## Ga2Li2Se3S (C2)
HSE06 results
computed E_g: 3.39 eV